DFT results

compound & case & theory & computed minimum direct band gap [eV] \\
\hline
1T-HfS$_2$ & +1.2% axial strain in the [1$\bar{1}$00] direction & M05 & 3.733 \\